Simulation summary

Q: What does DFT-r2SCAN give for HfAgIn in F-43m?
A: The net magnetic moment per formula unit is 0.00 μB.

Task: estimate the DFT-r2SCAN result for MnNi2CuN in P4/mmm (remark: not the ground state).
Answer: net magnetic moment per formula unit 4.20 μB

Task: estimate the DFT-r2SCAN result for V2Os in P-3m1.
Answer: net magnetic moment per formula unit 0.07 μB

Q: What does r2SCAN+D3 give for tetragonal cuprous iodide?
A: The net magnetic moment per formula unit is 0.00 μB.

Q: What does DFT-r2SCAN give for Cs3SrNp2O9 in P-3m1?
A: The net magnetic moment per formula unit is 0.00 μB.

Q: What does SCAN+rVV10 give for LiRuBr4 in I-4 (remark: doubtful: a missing or small moment may come from starting with too little spin, or none; another spin order may be lower)?
A: The net magnetic moment per formula unit is 1.00 μB.

Q: What does DFT-r2SCAN give for CsAlS2 in C2/c?
A: The net magnetic moment per formula unit is 0.00 μB.

Q: What does r2SCAN+SOC give for isoferroplatinum (FePt3) (remark: not the ground state)?
A: The net magnetic moment per formula unit is 4.65 μB.

Q: What does DFT-r2SCAN give for NaTiSe4 in P2_1/c?
A: The net magnetic moment per formula unit is 0.00 μB.

Task: estimate the HISS result for cobalt(II) pyrophosphate in P2_1/c (remark: not the ground state).
Answer: net magnetic moment per formula unit 6.00 μB

Task: estimate the DFT-r2SCAN result for RbBiSb in C2/m.
Answer: net magnetic moment per formula unit 0.00 μB

Task: estimate the DFT-r2SCAN result for Ba3MgRe2O9 in P-3m1.
Answer: net magnetic moment per formula unit 0.00 μB

Q: What does DFT-r2SCAN give for Ir19Al16Si26 in I4/mmm?
A: The net magnetic moment per formula unit is 0.00 μB.

Q: What does r2SCAN+U give for CsCrAs2O7 in P21/c?
A: The net magnetic moment per formula unit is 0.00 μB.

Task: estimate the WC result for L10 CoPt in P4/mmm.
Answer: net magnetic moment per formula unit 2.26 μB

Task: estimate the DFT-HSE06 result for MgZnSnIrSbO8 in P2.
Answer: net magnetic moment per formula unit 0.00 μB